Compound & Symmetry & Method & Valence-band hole effective mass within the ab plane [m₀] & c-axis hole effective mass [m₀] \\
\hline
trigonal CaFePuO$_{6}$ & P$\bar{3}$1c, No. 163 & r2SCAN+U & 7.2 & 15 \\
trigonal Sr$_{2}$CaAs$_{2}$ & P$\bar{3}$m1, No. 164 & r2SCAN+rVV10 & 1.6 & 0.17 \\